V4Mn2Ga3C3 [C2/c] | r2SCAN | resistivity × MFP, worst axis 46.5 ×10⁻¹⁶ Ω m² | transport spin polarisation -47 %
Hf₂GeAs [R-3m] | r2SCAN | resistivity × MFP, worst axis 13.8 ×10⁻¹⁶ Ω m²
MnRh₃Ga₄ [P4/mmm] | r2SCAN | resistivity × MFP, worst axis 20.4 ×10⁻¹⁶ Ω m² | transport spin polarisation 20 %
Nb₄Mo₂Sn₃C₃ [C2/c] | r2SCAN | resistivity × MFP, worst axis 26.1 ×10⁻¹⁶ Ω m²
SrSn₄ [Cmcm] | r2SCAN | resistivity × MFP, worst axis 17.2 ×10⁻¹⁶ Ω m²
Ba₂Au₃Zn [Fmmm] | r2SCAN | resistivity × MFP, worst axis 26.4 ×10⁻¹⁶ Ω m²
CaZn2Al2 [I4/mmm] | r2SCAN | resistivity × MFP, worst axis 13.0 ×10⁻¹⁶ Ω m²
SrRhSb2 [Cmcm] | r2SCAN+rVV10 | resistivity × MFP, worst axis 43.0 ×10⁻¹⁶ Ω m²